DFT results

Task: estimate the r²SCAN+rVV10 result for HgAl2GeI8 (space group C2/m).
Answer: field gradient Vzz (Al) -1.40 ×10²¹ V/m², field gradient's asymmetry (Al) 0.34, quadrupole coupling size (Al) 4.97 MHz, highest NQR line (Al) 1.46 MHz and field gradient Vzz (Ge) -0.28 ×10²¹ V/m²

Task: estimate the r2SCAN result for LaFe2P2 (space group I4/mmm).
Answer: field gradient Vzz (La) -2.88 ×10²¹ V/m², field gradient's asymmetry (La) 0.12, quadrupole coupling size (La) 14.3 MHz, highest NQR line (La) 3.07 MHz, field gradient Vzz (Fe) 1.45 ×10²¹ V/m² and field gradient's asymmetry (Fe) 0.40

Task: estimate the r²SCAN+rVV10 result for RbAgBiCl6 (space group C2).
Answer: field gradient Vzz (Bi) 15.6 ×10²¹ V/m², field gradient's asymmetry (Bi) 0.38, quadrupole coupling size (Bi) 159 MHz and highest NQR line (Bi) 26.2 MHz

Task: estimate the r²SCAN+U result for Cu$_{3}$FeCmTi$_{3}$O$_{12}$ (space group R-3).
Answer: field gradient Vzz (Ti) -2.75 ×10²¹ V/m², field gradient's asymmetry (Ti) 0.35, quadrupole coupling size (Ti) 16.4 MHz and highest NQR line (Ti) 3.48 MHz

Task: estimate the r²SCAN+rVV10 result for La$_{2}$InSb$_{4}$ (lanthanum indium antimonide) (space group P-4m2).
Answer: field gradient Vzz (La) -4.66 ×10²¹ V/m², field gradient's asymmetry (La) 0.68, quadrupole coupling size (La) 23.2 MHz, highest NQR line (La) 4.73 MHz, field gradient Vzz (In) -2.92 ×10²¹ V/m² and field gradient's asymmetry (In) 0.00

Task: estimate the r2SCAN result for CrCo2ZnN (space group P4/mmm).
Answer: field gradient Vzz (N) -3.76 ×10²¹ V/m², field gradient's asymmetry (N) 0.00, quadrupole coupling size (N) 1.86 MHz and highest NQR line (N) 1.39 MHz

Task: estimate the r2SCAN result for the Zr-Cu-Zn compound Zr$_{6}$CuZn (space group Pm-3).
Answer: field gradient Vzz (Zr) 13.9 ×10²¹ V/m², field gradient's asymmetry (Zr) 0.10, quadrupole coupling size (Zr) 59.1 MHz, highest NQR line (Zr) 17.7 MHz, field gradient Vzz (Cu) 0.00 ×10²¹ V/m² and field gradient Vzz (Zn) 0.00 ×10²¹ V/m²

Q: What does r2SCAN give for Sc3ZnN (space group Cmmm)?
A: The field gradient Vzz (Zn) is 3.45 ×10²¹ V/m², the field gradient's asymmetry (Zn) is 0.29, the quadrupole coupling size (Zn) is 10.2 MHz, the highest NQR line (Zn) is 3.00 MHz, the field gradient Vzz (N) is -0.26 ×10²¹ V/m² and the field gradient's asymmetry (N) is 0.44.

Q: What does r2SCAN give for NiRh4Pt3 (space group I4/mmm)?
A: The field gradient Vzz (Ni) is -3.21 ×10²¹ V/m², the field gradient's asymmetry (Ni) is 0.00, the quadrupole coupling size (Ni) is 12.6 MHz, the highest NQR line (Ni) is 6.28 MHz and the field gradient Vzz (Rh) is -0.43 ×10²¹ V/m².

Q: What does r2SCAN give for the Ta-Zn compound TaZn$_{2}$ (space group P6$_{3}$/mmc)?
A: The field gradient Vzz (Ta) is -3.93 ×10²¹ V/m², the field gradient's asymmetry (Ta) is 0.00, the quadrupole coupling size (Ta) is 301 MHz and the highest NQR line (Ta) is 64.5 MHz.

Task: estimate the r2SCAN result for ordered NbGa$_{1.5}$Al$_{1.5}$ (space group P-4m2).
Answer: field gradient Vzz (Nb) -5.94 ×10²¹ V/m², field gradient's asymmetry (Nb) 0.24, quadrupole coupling size (Nb) 45.9 MHz and highest NQR line (Nb) 7.62 MHz

Q: What does r²SCAN+rVV10 give for Y8As3PTe3 (space group R-3m)?
A: The field gradient Vzz (As) is 1.46 ×10²¹ V/m², the field gradient's asymmetry (As) is 0.41, the quadrupole coupling size (As) is 11.0 MHz, the highest NQR line (As) is 5.65 MHz, the field gradient Vzz (P) is 0.19 ×10²¹ V/m² and the field gradient's asymmetry (P) is 0.00.

Task: estimate the r²SCAN+U result for CuTlAsO$_{4}$ (space group C2/c).
Answer: field gradient Vzz (As) 7.21 ×10²¹ V/m², field gradient's asymmetry (As) 0.97, quadrupole coupling size (As) 54.2 MHz and highest NQR line (As) 31.1 MHz

Q: What does r²SCAN+rVV10 give for BaSr3Ni2 (space group C2/m)?
A: The field gradient Vzz (Ba) is -6.45 ×10²¹ V/m², the field gradient's asymmetry (Ba) is 0.44, the quadrupole coupling size (Ba) is 36.8 MHz and the highest NQR line (Ba) is 19.0 MHz.

Task: estimate the r²SCAN+U result for Y2NpPuO8 (space group P-1).
Answer: field gradient Vzz (Y) -1.86 ×10²¹ V/m² and field gradient's asymmetry (Y) 0.51

Task: estimate the r²SCAN+U+rVV10 result for VHgSbCl$_{6}$ (space group P312).
Answer: field gradient Vzz (V) 7.02 ×10²¹ V/m², field gradient's asymmetry (V) 0.00, quadrupole coupling size (V) 8.83 MHz, highest NQR line (V) 1.89 MHz, field gradient Vzz (Sb) 2.28 ×10²¹ V/m² and field gradient's asymmetry (Sb) 0.00